First-principles data

Formula, Symmetry, Method, Remark, Result
C10H10MnN8O6, "P-1, No. 2", r²SCAN+rVV10, -, unit cell volume (35 atoms) 339.5 Å³
intermetallic Ba6NiMn, "P-31c, No. 163", PET-OMat-S (machine-learned potential), not the ground state, unit cell volume 800.9 Å³; number of atoms in the cell 16
In3PAsSb, Imm2, DFT-PBEsol, -, unit cell volume 351.1 Å³; number of formula units Z 2
Sr3CaO (strontium calcium oxide), "Pm-3m, No. 221", vdW-DF2, -, unit cell volume (5 atoms) 170.6 Å³
Sr2Fe2GeO7, "P21, No. 4", r²SCAN+U, -, unit cell volume 357.8 Å³; number of formula units Z 2
YGaAlN3 (yttrium gallium aluminum nitride), "P3m1, No. 156", DFT-PBE, -, unit cell volume (6 atoms) 65.93 Å³
YWF6 (yttrium tungsten fluoride), "Fm-3m, No. 225", DFT-PBEsol, -, unit cell volume 585.8 Å³; number of formula units Z 4
MoTlOCl4, "C2, No. 5", rVV10, -, unit cell volume (14 atoms) 335.2 Å³; volume per atom 23.94 Å³
CsPS3, "C2221, No. 20", r²SCAN+rVV10, -, unit cell volume 569.8 Å³; number of formula units Z 4
S, P3121, PBE+D3(BJ), -, unit cell volume 71.51 Å³; number of atoms in the cell 3
zinc-blende gallium mononitride, "F-43m, No. 216", GFN1-xTB (tight binding), -, unit cell volume 103.3 Å³; number of atoms in the cell 8
Li2PoO4, "P4122, No. 91", DFT (r2SCAN), -, unit cell volume (28 atoms) 327.9 Å³
CaO6Br2, "C2/c, No. 15", DFT-PBEsol, -, unit cell volume (Z = 4) 535.5 Å³
intermetallic MoWAl, "Fmm2, No. 42", r²SCAN+SOC, -, unit cell volume 557.4 Å³; number of formula units Z 12; volume per atom 15.48 Å³
Sc3AsSe2, "C2/m, No. 12", BEEF-vdW, -, unit cell volume (Z = 2) 250.7 Å³
MgZnOS, "P63mc, No. 186", r²SCANh, -, unit cell volume 117.5 Å³; number of atoms in the cell 8
intermetallic NbRuNiAl, "F-43m, No. 216", DFT-PBEsol, -, unit cell volume 221.8 Å³; number of atoms in the cell 16
In4Sb3As, P-43m, DFT (LDA), -, unit cell volume 257.7 Å³; number of formula units Z 1; volume per atom 32.21 Å³
SrMgScPt2, I-4m2, BLYP, -, unit cell volume 238.0 Å³; number of atoms in the cell 10
wurtz-stannite AgCd2GaS4, -, r²SCAN+rVV10, -, unit cell volume (Z = 2) 370.1 Å³
HfZrSb (hafnium zirconium antimonide), "Pnma, No. 62", DFT (r2SCAN), -, unit cell volume (12 atoms) 267.4 Å³
Fe4Co8Al3Si (iron cobalt aluminum silicide), "Pm-3m, No. 221", DFT (r2SCAN), -, unit cell volume 179.5 Å³; number of formula units Z 1; volume per atom 11.22 Å³
Ba2MgTe3 (barium magnesium telluride), "Pnma, No. 62", r²SCAN+rVV10, -, unit cell volume 892.1 Å³; number of atoms in the cell 24
zirconium orthogermanate, "P-4m2, No. 115", PET-OMat-S (machine-learned potential), -, unit cell volume 66.27 Å³; number of formula units Z 1; volume per atom 11.04 Å³
LaBeH5 (lanthanum beryllium hydride), "Imm2, No. 44", DFT (r2SCAN), -, unit cell volume 120.3 Å³; number of formula units Z 2; volume per atom 8.590 Å³
intermetallic La4Co2Sn5, "C2/m, No. 12", DFT (r2SCAN), -, unit cell volume 572.7 Å³; number of formula units Z 2
ReB2-type MnB2, P63/mmc, DFT (r2SCAN), -, unit cell volume (6 atoms) 46.02 Å³
Ta4Co5Si3 (tantalum cobalt silicide), "Amm2, No. 38", DFT (r2SCAN), -, unit cell volume (24 atoms) 302.9 Å³
RbLiMoO4, I-4, AM05, -, unit cell volume 263.8 Å³; number of atoms in the cell 14; volume per atom 18.84 Å³
HfAgSi2, P4/nmm, DFT (r2SCAN), -, unit cell volume 133.0 Å³; number of formula units Z 2
RbTlSnI4 (rubidium thallium tin iodide), "I4mm, No. 107", r²SCAN+rVV10, -, unit cell volume 655.5 Å³; number of formula units Z 2; volume per atom 46.82 Å³
Cd4BiTeSBr, "I-4m2, No. 119", r²SCAN+SOC, -, unit cell volume 420.2 Å³; number of formula units Z 2